Computed values

At the hybrid DFT (HSE06) level, a (100) slab of Ca₁₁InSb₉ (space group Iba2, #45) (terminated by 2 Ca, with Sb beneath, from the bulk band edges) shows a surface ionization energy of 3.85 eV.

At the HISS level, the (11-20) surface of RuRhCoAl (space group P3m1) (6.8 Å film) shows a density of states within about 0.2 eV of the Fermi level of 0.295 states/eV per atom, a spin polarisation near the Fermi level of 5.61 % and a largest spin moment on one atom of 2.438 μB.